First-principles data

CaZn7O8 (space group P3m1)
functional: r²SCAN
calculated band gap: 1.55 eV

Y4PSe3 (space group Cmmm)
functional: r²SCAN
field gradient Vzz (P): 0.32 ×10²¹ V/m²
field gradient's asymmetry (P): 0.46

LiCe2O2S2 (space group C2/m)
functional: r²SCAN
nearest neighbours (Li–O): 1.93 Å
nearest neighbours (Ce–O): 2.23 Å
nearest neighbours (Li–S): 2.77 Å

CaCuBi (space group P6_3/mmc)
functional: r2SCAN+rVV10
bulk modulus: 48 GPa

Ni3Mo2O8(TeO3) (space group C2/m)
functional: HSE
sizes of the largest moments within atomic spheres (Ni): 1.71 μB

CaAu6 (space group C2/c)
functional: r²SCAN
shear modulus: 21 GPa
Young's modulus: 59 GPa

C8H5Br3FNO (space group P-1)
functional: r2SCAN+rVV10
hole mass (at 10° from [1−10]): 3.7 m_e
hole mass (at 16° from c): 15 m_e
hole mass (at 26° from a): 24 m_e

cubic yttria, complex of a Ge-on-Y substitution and a missing Y atom (Ge(Y)–v(Y))
functional: PBE0
remark: Ge_Y–v_Y(-4) may not be converged
transition level above valence band (-2/-4): 4.92 eV